First-principles data

crystal; symmetry; method; result
Ti6Ni5Cu; #2; r²SCAN; "electric field gradient Vzz at Cu -2.85 ×10²¹ V/m²; η of the EFG at Cu 0.60; Cu NQCC (absolute value) 15.2 MHz; max. NQR freq. (Cu) 8.03 MHz"
ZnC8O4F4·4H2O; P-1; r2SCAN+rVV10; "m*_DOS (electrons) 5.7 m0; effective density of states at the conduction band edge at 300 K 3.4e+20 per cm³; energy separation to the next conduction band 1.42 eV; hole effective mass 15 m0; valence-band density-of-states effective mass 11 m0; Nv at 300 K 9.4e+20 per cm³"